Simulation summary

At the r²SCAN level, monoclinic PdP2 (space group C2/c, #15) shows a unit cell volume (Z = 12) of 613.1 Å³ and a volume per atom of 17.03 Å³.
At the vdW-DF3-opt2 level, tetragonal Co2NiGa3 (space group P4/mmm, #123) shows a conventional cell volume (6 atoms) of 70.60 Å³.
According to r2SCAN+rVV10, orthorhombic ZrNI (space group Amm2, #38) has a unit-cell volume of 277.7 Å³, a number of atoms in the cell of 12 and a volume per atom of 23.14 Å³.
According to r²SCAN, monoclinic CoSn2 (space group C2/m, #12) has a cell volume of 244.8 Å³ and a number of atoms in the cell of 12.
According to r2SCAN+rVV10, C12H8N2O4Zn (space group Fdd2) has a cell volume V (Z = 8) of 2205 Å³.
According to r²SCAN, Ni8Si2P (space group Immm) has a cell volume V of 236.7 Å³ and a number of formula units Z of 2.
At the LDA level, CsKBiF6 (space group P3m1) shows a volume of the conventional unit cell (9 atoms) of 148.1 Å³.
According to GGA-PBEsol, WC-type RuB has a unit cell volume (Z = 1) of 19.84 Å³.
According to PBE+D3, rhombohedral CdHgSSe (space group R3m, #160) has a volume of the unit cell (hexagonal axes) of 328.8 Å³ and a number of formula units Z of 3.
According to r2SCAN+rVV10, monoclinic InAl2P3 (space group Cc, #9) has a cell volume V (24 atoms) of 526.8 Å³.
At the LDA level, rhombohedral La2CoGe (space group R3m, #160) shows a cell volume V (hexagonal axes, 12 atoms) of 319.3 Å³.
At the r2SCAN+rVV10 level, CsPbAs (space group P63mc) shows a unit cell volume of 222.6 Å³ and a number of formula units Z of 2.
At the GGA-PBEsol level, orthorhombic MnFe2Co2Ni7 (space group Amm2, #38) shows a unit cell volume of 255.4 Å³ and a number of formula units Z of 2.
At the GGA-PBE level, monoclinic KMnF4 (space group P2_1/c, #14) shows a volume of the unit cell of 192.5 Å³ and a number of atoms in the cell of 12.
According to r²SCAN, orthorhombic Ba4SeSH4 (space group Cmmm, #65) has a unit cell volume (Z = 2) of 472.9 Å³.
According to r²SCAN, monoclinic K3MgZnBiO6 (space group C2, #5) has a unit-cell volume of 327.5 Å³ and a number of atoms in the cell of 24.
At the r²SCAN level, YRhGe2 (space group Immm) shows a volume of the conventional unit cell of 601.9 Å³, a number of formula units Z of 8 and a volume per atom of 18.81 Å³.
At the r²SCAN level, tetragonal LiRuSn4 (space group I4/mcm, #140) shows a unit-cell volume (Z = 4) of 496.6 Å³.
According to GGA-PBEsol, bcc Li has a unit cell volume of 40.85 Å³ and a number of atoms in the cell of 2.
According to r2SCAN+rVV10, trigonal Sn5Te4 (space group P-3m1, #164) has a volume of the unit cell (Z = 7) of 2039 Å³.
According to r²SCAN, Li2Ca2Sn2Te5 (space group P-3m1) has a volume of the conventional unit cell of 332.6 Å³ and a number of formula units Z of 1.
At the SevenNet-l3i5 (machine-learned potential) level, rhombohedral PtZnGa2Al2 (space group R3m, #160) shows a conventional cell volume (hexagonal axes) of 325.6 Å³, a number of atoms in the cell of 18 and a volume per atom of 18.09 Å³.
At the r²SCAN level, hexagonal Ti2CAs (space group P6_3/mmc, #194) shows a cell volume V of 106.1 Å³, a number of formula units Z of 2 and a volume per atom of 13.26 Å³.
According to LDA, omeiite (OsAs2) has a volume of the unit cell (6 atoms) of 101.2 Å³.